DFT results

FrRbSeO3 (P-3m1) was studied in r2SCAN, where its calculated Eg^dir equals 4.78 eV, its calculated band gap including spin-orbit coupling equals 4.58 eV and its calculated minimum direct band gap with spin-orbit coupling equals 4.76 eV.